r2SCAN meta-GGA gives Pt6AlSn (P4/mmm) a resistivity times mean free path along worst axis of 22.3 ×10⁻¹⁶ Ω m².

r2SCAN meta-GGA predicts that ScAgSn2 (P4/mmm) has a resistivity times mean free path along worst axis of 14.7 ×10⁻¹⁶ Ω m².

r2SCAN meta-GGA predicts that YSc2Au4Si4 (Immm) has a resistivity times mean free path along worst axis of 67.4 ×10⁻¹⁶ Ω m².

r2SCAN meta-GGA predicts that YMg2Ag2 (I4/mmm) has a resistivity times mean free path along worst axis of 12.0 ×10⁻¹⁶ Ω m².

r2SCAN meta-GGA predicts that ScCu5Sn2 (P4/mmm) has a resistivity times mean free path along worst axis of 14.6 ×10⁻¹⁶ Ω m².

r²SCAN+rVV10 predicts that CoAuSb6 (C2/m) has a resistivity times mean free path along worst axis of 26.3 ×10⁻¹⁶ Ω m² and a spin polarisation of current of 35 %.

r2SCAN meta-GGA predicts that Sc4AuZnGa2 (R-3m) has a resistivity times mean free path along worst axis of 19.1 ×10⁻¹⁶ Ω m².

r2SCAN meta-GGA gives LaYNi2Al4 (Amm2) a resistivity times mean free path along worst axis of 28.2 ×10⁻¹⁶ Ω m².

r2SCAN meta-GGA gives Mg3RhCu2In3 (P-62m) a resistivity times mean free path along worst axis of 18.8 ×10⁻¹⁶ Ω m².

r2SCAN meta-GGA predicts that Ag5ZnGa8 (I-4) has a resistivity times mean free path along worst axis of 20.0 ×10⁻¹⁶ Ω m².

r²SCAN+rVV10 predicts that Y5Bi4P (I4/m) has a resistivity times mean free path along worst axis of 71.3 ×10⁻¹⁶ Ω m².

r2SCAN meta-GGA predicts that CaIr2Al2 (P4/nmm) has a resistivity times mean free path along worst axis of 47.1 ×10⁻¹⁶ Ω m².

r2SCAN meta-GGA predicts that Y5Ag4In (P4/mmm) has a resistivity times mean free path along worst axis of 21.6 ×10⁻¹⁶ Ω m².

r2SCAN meta-GGA predicts that Ca3Pd2In3Ge (P-62m) has a resistivity times mean free path along worst axis of 25.4 ×10⁻¹⁶ Ω m².

r2SCAN meta-GGA predicts that La3Ag2Au (P4/mmm) has a resistivity times mean free path along worst axis of 14.7 ×10⁻¹⁶ Ω m².

r2SCAN meta-GGA gives La6CuIn3 (Pnnm) a resistivity times mean free path along worst axis of 57.9 ×10⁻¹⁶ Ω m².